Calculated properties

BaGe<sub>2</sub>P<sub>2</sub> [No. 105] by r2SCAN (remark: signs depend on the cell's orientation) → electronic part of the linear electro-optic coefficient r<sub>33</sub> -3.02 pm/V, electronic part of the linear electro-optic coefficient r<sub>51</sub> -0.58 pm/V, electronic part of the linear electro-optic coefficient r<sub>13</sub> -0.54 pm/V